MgCo₈ [I4/mmm, no. 139]
functional: r2SCAN meta-GGA
remark: metallic, and in good metals electrons carry most of the heat
bulk over shear modulus: 2.14
longitudinal sound speed: 5.94 km/s
transverse sound speed: 3.18 km/s
mean sound speed: 3.56 km/s
Debye temperature: 470 K
minimum lattice thermal conductivity: 1.4 W/(m K)